r2SCAN+rVV10 predicts that ordered AlP0.4As0.6 (space group #160) has a unit-cell volume (hexagonal axes) of 653.5 Å³ and a number of atoms in the cell of 30. r2SCAN+rVV10 gives BaPtAgBi2 (space group P4/nmm) a unit-cell volume (Z = 2) of 272.6 Å³ and a volume per atom of 27.26 Å³. r2SCAN+rVV10 predicts that ordered NiTe0.5S0.5 (space group #59) has a unit-cell volume (8 atoms) of 131.1 Å³ and a volume per atom of 16.39 Å³. SevenNet-0 (machine-learned potential) predicts that TaNbTeSe7 (space group #1) has a unit-cell volume of 253.5 Å³, a number of atoms in the cell of 10 and a volume per atom of 25.35 Å³. r2SCAN+rVV10 predicts that InBiO4 (space group #63) has a unit-cell volume (Z = 4) of 356.5 Å³. SevenNet-l3i5 (machine-learned potential) predicts that LiBiO3 (space group #148) has a unit-cell volume (hexagonal axes, 30 atoms) of 392.0 Å³ and a volume per atom of 13.07 Å³. PBE+D3(BJ) gives Nb5W3Se8S8 (space group P1) a unit-cell volume (24 atoms) of 469.4 Å³ and a volume per atom of 19.56 Å³. HSE06 gives silver subfluoride (Ag2F) (space group #164) a unit-cell volume of 46.05 Å³ and a number of formula units Z of 1.